Simulation summary

r2SCAN+U run on NiMnSn2O6 [R-3] finished: unit cell volume (hexagonal axes) = 697.8 Å³, number of atoms in the cell = 60
r2SCAN+rVV10 run on Bi₂₅O₂₄Cl₂₇ [Cm, No. 8] finished: conventional cell volume = 3572 Å³, number of formula units Z = 2, volume per atom = 23.50 Å³
DFT (PBE) run on rock salt tantalum monocarbide [Fm3̄m, No. 225] finished: conventional cell volume (Z = 4) = 88.70 Å³
r2SCAN meta-GGA run on Sr₃In₂Ge₄ [C2/m, No. 12] finished: unit cell volume (Z = 2) = 482.2 Å³
MACE-MPA-0+D3(BJ) (machine-learned potential) run on In5P2As2Sb [I-4m2] finished: cell volume V = 572.8 Å³, number of atoms in the cell = 20, volume per atom = 28.64 Å³
PET-OMAD-S (machine-learned potential) run on WC-type molybdenum monocarbide finished: unit cell volume = 20.32 Å³, number of formula units Z = 1, volume per atom = 10.16 Å³
r2SCAN meta-GGA run on Sc₃MgC₄ [Immm, No. 71] finished: unit cell volume (Z = 2) = 193.6 Å³
r2SCAN meta-GGA run on Sc4Bi2O [I4/mmm] finished: conventional cell volume = 295.3 Å³, number of atoms in the cell = 14
PBE+U run on Cs₄K₂Mn₂O₅ [C2/m, No. 12] finished: unit-cell volume (Z = 2) = 655.7 Å³, volume per atom = 25.22 Å³
HSE06+D3 run on Zn₂SCl₂ [P3̄m1, No. 164] finished: cell volume (Z = 1) = 96.87 Å³
DFT (PBE) run on BaNi₂As₂ [C2/m, No. 12] finished: unit cell volume (10 atoms) = 205.0 Å³
r2SCANh run on LiBiW₂O₈ [P2/c, No. 13] finished: unit cell volume (Z = 2) = 303.4 Å³, volume per atom = 12.64 Å³